Formula & Symmetry & Method & Result & lab value \\
\hline
orthorhombic lead chromate & - & r2SCAN shifted to the HSE06 gap & a-axis refractive index at 589 nm 2.46; index of refraction for b-polarized light (589 nm) 2.50; refractive index n in the crystallographic c direction at λ = 589 nm 2.35 & PbCrO4 (crocoite, P21/c): refractive index = 2.31 \\
KLaCdO3 & P21/m, #11 & r2SCAN shifted to the HSE06 gap & refractive index (589 nm, 36° from c) 2.00; index of refraction at 589 nm along a principal axis tilted 37° from a 2.03; index of refraction for b-polarized light (589 nm) 2.07 & - \\
C33H20 & I-4, #82 & r2SCAN+rVV10 shifted to the HSE06 gap & refractive index at 589 nm (E ⊥ c) 1.94; refractive index n in the crystallographic c direction at λ = 589 nm 1.89 & - \\
RbGdZnS3 & Cmcm, #63 & r2SCAN+rVV10 shifted to the HSE06 gap & a-axis refractive index at 589 nm 2.31; index of refraction for b-polarized light (589 nm) 2.18; refractive index n in the crystallographic c direction at λ = 589 nm 2.32 & - \\
LiAgCl4 & C2/c, #15 & r2SCAN+rVV10 shifted to the HSE06 gap & index of refraction for b-polarized light (589 nm) 2.95; index of refraction at 589 nm along a principal axis tilted 14° from a 3.29; refractive index (589 nm, 41° from c) 3.84 & - \\
CaUSi2O7 & C2, #5 & r2SCAN+U shifted to the HSE06 gap & refractive index (589 nm, 12° from c) 1.73; index of refraction at 589 nm along a principal axis tilted 24° from a 1.77; index of refraction for b-polarized light (589 nm) 1.78 & - \\
Tl2TcI2Cl4 & C2/m & r2SCAN+rVV10 shifted to the HSE06 gap & refractive index (589 nm, 24° from c) 2.57; refractive index at 589 nm in a direction 15° from the b axis 2.60; index of refraction at 589 nm along a principal axis tilted 55° from a 2.85 & - \\
C13H11NOS & P21, #4 & r2SCAN+rVV10 shifted to the HSE06 gap & refractive index (589 nm, 41° from c) 1.78; index of refraction for b-polarized light (589 nm) 1.90; index of refraction at 589 nm along a principal axis tilted 35° from a 1.95 & - \\
magnesium amidoborane monoammoniate & P21/c, #14 & r2SCAN+rVV10 shifted to the HSE06 gap & index of refraction at 589 nm along a principal axis tilted 27° from a 1.59; index of refraction for b-polarized light (589 nm) 1.60; refractive index (589 nm, 33° from c) 1.60 & - \\
C24H34CoN2O10 & P-1, #2 & r2SCAN+rVV10 shifted to the HSE06 gap & index of refraction at 589 nm along a principal axis tilted 41° from a 1.53; refractive index at 589 nm in a direction 36° from the b axis 1.66; refractive index (589 nm, 46° from c) 1.69 & - \\
TlIn2TiBr6 & P-1, #2 & r2SCAN+U+rVV10 shifted to the HSE06 gap & refractive index at 589 nm in a direction 22° from the b axis 2.27; refractive index (589 nm, 23° from c) 2.32; index of refraction at 589 nm along a principal axis tilted 36° from a 2.36 & - \\
cesium oxalate & P21/c, #14 & r2SCAN shifted to the HSE06 gap & index of refraction for b-polarized light (589 nm) 1.60; refractive index (589 nm, 30° from c) 1.61; index of refraction at 589 nm along a principal axis tilted 37° from a 1.63 & - \\
RbSrTiCl6 & Cc, #9 & r2SCAN+U+rVV10 shifted to the HSE06 gap & refractive index n in the crystallographic c direction at λ = 589 nm 1.80; index of refraction for b-polarized light (589 nm) 1.82; a-axis refractive index at 589 nm 1.83 & - \\
AcAgMo2O8 & P-3m1, #164 & r2SCAN shifted to the HSE06 gap & refractive index at 589 nm (E ⊥ c) 1.92; refractive index n in the crystallographic c direction at λ = 589 nm 1.95 & - \\
RbGdBeF6 & P21/m, #11 & r2SCAN shifted to the HSE06 gap & index of refraction at 589 nm along a principal axis tilted 53° from a 1.44; refractive index (589 nm, 29° from c) 1.45; index of refraction for b-polarized light (589 nm) 1.45 & - \\
C12H18Mn3N4O18 & P-1, #2 & r2SCAN+U+rVV10 shifted to the HSE06 gap & index of refraction at 589 nm along a principal axis tilted 29° from a 1.53; refractive index (589 nm, 10° from c) 1.84; refractive index at 589 nm in a direction 33° from the b axis 1.89 & - \\
C9H9BrO & P21/c, #14 & r2SCAN+rVV10 shifted to the HSE06 gap & index of refraction at 589 nm along a principal axis tilted 19° from a 1.76; index of refraction for b-polarized light (589 nm) 1.78; refractive index (589 nm, 49° from c) 1.86 & - \\
Ca3HfZr2N6 & C2/m & r2SCAN shifted to the HSE06 gap & refractive index (589 nm, 34° from c) 3.28; index of refraction for b-polarized light (589 nm) 3.49; index of refraction at 589 nm along a principal axis tilted 49° from a 3.50 & - \\
C6H6As2Cl4N2 & P-1, #2 & r2SCAN+rVV10 shifted to the HSE06 gap & index of refraction at 589 nm along a principal axis tilted 30° from a 1.83; refractive index (589 nm, 27° from c) 1.99; refractive index at 589 nm in a direction 31° from the b axis 2.07 & - \\
RbCeZnS3 & Cmcm, #63 & r2SCAN+rVV10 shifted to the HSE06 gap & a-axis refractive index at 589 nm 2.10; index of refraction for b-polarized light (589 nm) 1.98; refractive index n in the crystallographic c direction at λ = 589 nm 2.09 & - \\
CsCaICl2 & P4/mmm, #123 & r2SCAN+rVV10 shifted to the HSE06 gap & refractive index at 589 nm (E ⊥ c) 1.75; refractive index n in the crystallographic c direction at λ = 589 nm 1.77 & - \\
cotunnite-type barium hydride & - & r2SCAN shifted to the HSE06 gap & a-axis refractive index at 589 nm 2.00; index of refraction for b-polarized light (589 nm) 1.98; refractive index n in the crystallographic c direction at λ = 589 nm 2.02 & - \\
mercurous nitrite & P21/c, #14 & r2SCAN+rVV10 shifted to the HSE06 gap & refractive index (589 nm, 30° from c) 1.87; index of refraction for b-polarized light (589 nm) 2.32; index of refraction at 589 nm along a principal axis tilted 48° from a 2.37 & - \\
C4H6FeO6 & P212121, #19 & r2SCAN+U+rVV10 shifted to the HSE06 gap & a-axis refractive index at 589 nm 1.65; index of refraction for b-polarized light (589 nm) 1.69; refractive index n in the crystallographic c direction at λ = 589 nm 1.65 & - \\